formula & symmetry & case & theory & remark & result \\
\hline
MgAl2Te4 & I-4 & - & HSE & - & calculated band gap 2.99 eV \\
orthorhombic LuFeO3 & Pnma & - & r2SCAN+U & - & square root of the per-axis mean-square displacement (MSD) of Lu at 0 K 0.031 angstrom; square root of the per-axis mean-square displacement (MSD) of Fe at 0 K 0.037 angstrom; square root of the per-axis mean-square displacement (MSD) of O at 0 K 0.054 angstrom \\
Ti2VO3(PO4) & P1 & - & r2SCAN+U and HSE06 & - & longitudinal e$_{max}$ 1.40 C/m2; longitudinal piezoelectric d constant maximised over direction 8.6 pC/N; maximum shear piezoelectric charge constant 12.3 pC/N; abs(d$_{h}$) 3.7 pC/N; maximum longitudinal piezoelectric voltage coefficient 74.9 mV m/N; highest thickness coupling coefficient k_t² 7.3 % \\
CrMoO$_{4}$ & C2/m & - & r2SCAN+U & - & bulk modulus B 153 GPa \\
Ni$_{3}$(BO$_{3}$)$_{2}$ kotoite & - & 300 K & r2SCAN+U & - & a-axis lattice thermal conductivity 13 W m-1 K-1; b-direction phonon thermal conductivity k$_{ph}$ 11 W m-1 K-1; c-axis phonon thermal conductivity k$_{ph}$ 12 W m-1 K-1 \\
CaPt$_{4}$Sn$_{2}$ & P4$_{2}$/mnm & - & r²SCAN & - & first-neighbor distance r(Pt–Sn) 2.64 angstrom; first-neighbor distance r(Ca–Sn) 3.15 angstrom \\
Cs2Pb2SeS2 & C2/m & - & r2SCAN+rVV10 shifted to the HSE06 gap & - & refractive index at 10° from [001] at a wavelength of 589 nm 2.68; refractive index along the b axis at 589 nm 2.94; refractive index at 589 nm for light polarized at 21° to a 3.48 \\
Ca5Ga2Sb6 & Pbam & Ge on Sb's site, site 4h at 0.02 0.4 0.5 & r2SCAN+rVV10 with HSE06 band edges & further charges may be stable & (0/-) charge transition level above the VBM 0.16 eV; (0/-) charge transition level below the CBM 0.21 eV \\
BaLu$_{2}$O$_{4}$ & Cmcm & - & r²SCAN & - & V/N 15.0 Å³/atom \\
In$_{2}$Ga$_{2}$P$_{3}$As & R3m & - & GFN1-xTB (tight binding) & - & lowest ω$_{opt}$(Γ) (< 0 if imaginary) 23.67 cm-1 \\
PdAg$_{3}$ & I4/mmm & - & r²SCAN & - & phonon contribution to the basal-plane electrical resistivity at 300 K 1.813 uOhm cm; phonon contribution to the c-axis resistivity at 300 K 1.530 uOhm cm; electron-phonon coupling constant λ 0.088; electron mean free path at 300 K 63.68 nm \\
ZrPt$_{2}$Cu & I4/mmm & - & r²SCAN & - & lowest ω$_{opt}$(Γ) (< 0 if imaginary) 114.4 cm-1 \\